Computed values

When monoclinic Ga2VMoO6 [No. 15] (at 300 K) is calculated with r2SCAN+U, the lattice thermal conductivity (kL) is 13 W/(m K), the lattice thermal conductivity without isotope scattering is 13 W/(m K), the phonon thermal conductivity κph in grains of size 100 nm is 7.0 W/(m K), the phonon thermal diffusivity is 5.2 mm²/s, the volumetric heat capacity at constant volume is 2.50 MJ/(m³ K) and the Cv-weighted anharmonic phonon linewidth as % of frequency is 1.0.

We ran DFT (r2SCAN) on rock-salt manganese mononitride [No. 225] (at 600 K) (remark: metallic, and in good metals electrons carry most of the heat; the lattice part leaves out scattering by electrons, so may be too high) and found that its lattice thermal conductivity (kL) is 12 W/(m K), its lattice thermal conductivity without isotope scattering is 12 W/(m K), its phonon thermal conductivity κph in grains of size 100 nm is 8.9 W/(m K), its phonon thermal diffusivity is 2.8 mm²/s, its volumetric heat capacity at constant volume is 4.27 MJ/(m³ K) and its Cv-weighted anharmonic phonon linewidth as % of frequency is 3.3.

When orthorhombic TeO3 (tellurium(VI) oxide) [No. 52] (at 600 K) is calculated with DFT (r2SCAN), the a-axis lattice thermal conductivity is 10 W/(m K), the LTC along the b-axis is 8.6 W/(m K) and the LTC along the c-axis is 9.2 W/(m K).

When BaTm2O4 [Pnma] (at 300 K) is calculated with DFT (r2SCAN), the lattice thermal conductivity (kL) is 7.0 W/(m K), the lattice thermal conductivity without isotope scattering is 7.1 W/(m K), the phonon thermal conductivity κph in grains of size 100 nm is 4.6 W/(m K), the phonon thermal diffusivity is 3.0 mm²/s, the volumetric heat capacity at constant volume is 2.35 MJ/(m³ K) and the Cv-weighted anharmonic phonon linewidth as % of frequency is 2.1.

When triclinic Zr2MoO6 [No. 2] (at 600 K) is calculated with r2SCAN+U, the a-axis lattice thermal conductivity is 11 W/(m K), the LTC along the b-axis is 6.5 W/(m K) and the LTC along the c-axis is 8.1 W/(m K).

We ran DFT (r2SCAN) on Ga2(HPO3)3 [P63/m] (at 300 K) and found that its lattice thermal conductivity (kL) is 3.1 W/(m K), its lattice thermal conductivity without isotope scattering is 3.1 W/(m K), its phonon thermal conductivity κph in grains of size 100 nm is 2.2 W/(m K), its phonon thermal diffusivity is 1.5 mm²/s, its volumetric heat capacity at constant volume is 2.04 MJ/(m³ K) and its Cv-weighted anharmonic phonon linewidth as % of frequency is 2.7.

When rhombohedral MgVO2 [No. 166] (at 300 K) is calculated with r2SCAN+U, the a-axis lattice thermal conductivity is 30 W/(m K), the LTC along the b-axis is 30 W/(m K) and the LTC along the c-axis is 33 W/(m K).

When monoclinic Cs2CeBr4Cl2 [No. 12] (at 300 K) is calculated with r2SCAN+rVV10, the lattice thermal conductivity (kL) is 0.33 W/(m K), the lattice thermal conductivity without isotope scattering is 0.34 W/(m K), the phonon thermal conductivity κph in grains of size 100 nm is 0.31 W/(m K), the phonon thermal diffusivity is 0.29 mm²/s, the volumetric heat capacity at constant volume is 1.15 MJ/(m³ K) and the Cv-weighted anharmonic phonon linewidth as % of frequency is 7.5.

When Mg2Sn3O8 [P63mc] (at 600 K) is calculated with DFT (r2SCAN), the lattice thermal conductivity (kL) is 5.6 W/(m K), the lattice thermal conductivity without isotope scattering is 5.6 W/(m K), the phonon thermal conductivity κph in grains of size 100 nm is 3.9 W/(m K), the phonon thermal diffusivity is 1.8 mm²/s, the volumetric heat capacity at constant volume is 3.15 MJ/(m³ K) and the Cv-weighted anharmonic phonon linewidth as % of frequency is 2.9.

When orthorhombic Al5P3S3 [No. 25] (at 600 K) is calculated with DFT (r2SCAN), the lattice thermal conductivity (kL) is 11 W/(m K), the lattice thermal conductivity without isotope scattering is 11 W/(m K), the phonon thermal conductivity κph in grains of size 100 nm is 6.8 W/(m K), the phonon thermal diffusivity is 6.0 mm²/s, the volumetric heat capacity at constant volume is 1.85 MJ/(m³ K) and the Cv-weighted anharmonic phonon linewidth as % of frequency is 1.3.

When Mg2ZnO3 [Cc] (at 300 K) is calculated with DFT (r2SCAN), the a-axis lattice thermal conductivity is 29 W/(m K), the LTC along the b-axis is 24 W/(m K) and the LTC along the c-axis is 31 W/(m K).

When Cr2VS4 [Cm] (at 300 K) is calculated with DFT (r2SCAN), the a-axis lattice thermal conductivity is 9.8 W/(m K), the LTC along the b-axis is 13 W/(m K) and the LTC along the c-axis is 10 W/(m K).

When Al2SiO4F2 [Pnma] (at 600 K) is calculated with DFT (r2SCAN), the a-axis lattice thermal conductivity is 12 W/(m K), the LTC along the b-axis is 10 W/(m K) and the LTC along the c-axis is 11 W/(m K).

When orthorhombic BiCdS2Cl [No. 62] (at 300 K) is calculated with DFT (r2SCAN), the a-axis lattice thermal conductivity is 0.91 W/(m K), the LTC along the b-axis is 1.6 W/(m K) and the LTC along the c-axis is 0.85 W/(m K).

When rhombohedral BaSrNF [No. 160] (at 300 K) is calculated with DFT (r2SCAN), the lattice thermal conductivity (kL) is 2.9 W/(m K), the lattice thermal conductivity without isotope scattering is 2.9 W/(m K), the phonon thermal conductivity κph in grains of size 100 nm is 2.4 W/(m K), the phonon thermal diffusivity is 1.5 mm²/s, the volumetric heat capacity at constant volume is 1.86 MJ/(m³ K) and the Cv-weighted anharmonic phonon linewidth as % of frequency is 5.8.

We ran r2SCAN+rVV10 on rhombohedral SnGe7Te8 [No. 160] (at 300 K) and found that its a-axis lattice thermal conductivity is 2.6 W/(m K), its LTC along the b-axis is 2.6 W/(m K) and its LTC along the c-axis is 1.8 W/(m K).